Computed values

* HfTa8Pt8AuGa9 [P31m]: r2SCAN crystallographic density Dx 13.43 g/cm³, E_coh 6.02 eV atom⁻¹
* In2Ga3P2Bi3 [R3m]: PET-OMAD-S (machine-learned potential) minimum optical phonon frequency ω_min at the Γ point (imaginary modes negative) 21.60 cm^-1
* MgIrPtIn [F-43m, #216]: r2SCAN Drude plasma frequency 5.57 eV, root-mean-square Fermi velocity 6.21 ×10⁵ m/s, interconnect figure of merit ρλ 12.5 ×10⁻¹⁶ Ω m²
* SrMg2Al9 [R-3m, #166]: r2SCAN unscreened Drude plasma energy 6.08 eV, smallest principal value of unscreened ħω_p 5.81 eV, lowest volume plasmon energy Ep 13.69 eV, −ε1/ε2 at 633 nm 0.91, percentage of solar radiation absorbed by an opaque slab 19 %, VLT (10 nm film) 14 %
* zinc-blende MgSe [F-43m]: r2SCAN maximum thickness-shear electromechanical coupling coefficient k² 3.0 %, largest thin-film transverse piezoelectric coefficient e31,f 0.22 C m⁻², (e31,f²/ε)_max 0.8 GPa
* SrCaMgP2 [Cmc2_1, #36]: PBEsol (remark: doubtful) static dielectric constant 16.3
* Ac3MnGa2O9 [C2/m, #12]: r2SCAN+U hole effective mass at 18° from the a axis 0.50 m_e, hole effective mass at 18° from the normal to the ab plane 1.9 m_e, b-axis hole effective mass 2.3 m_e
* Sc5Ru4Ge [P4/mmm, #123]: r2SCAN Drude plasma frequency 5.54 eV, root-mean-square Fermi velocity 6.29 ×10⁵ m/s, interconnect figure of merit ρλ 10.7 ×10⁻¹⁶ Ω m², minimum plasma frequency 3.42 eV, ħω_p (max) 6.34 eV, resistivity scaling figure of merit ρλ for the best axis 8.21 ×10⁻¹⁶ Ω m²